DFT results

Formula  Space group  Case  Theory  min. optical phonon freq. at Γ (imag. as negative) [1/cm]
B1 C1 K1  P-6m2, no. 187  -  PBEsol  168.9
Ca1 Cu1 Pt1 Si2  I-4m2, no. 119  +2.4% (001) biaxial strain, out-of-plane dimension fixed  HSE06  73.92
Al1 B1 In2 N4  Amm2, no. 38  -  r2SCAN  -410.1
Al1 Bi4 Ga6 P3  R3m, no. 160  -  PBEsol  20.17